Calculated properties

When ZrNb₃Re₄ (space group #229) (partner: Zn(0001)) is calculated with r²SCAN+rVV10, the DFT (r2SCAN+rVV10) work of adhesion to the zinc (0001) surface is 3.62 J/m2 and the wetting ratio with the zinc (0001) surface calculated using r2SCAN with the rVV10 van der Waals correction is 3.04.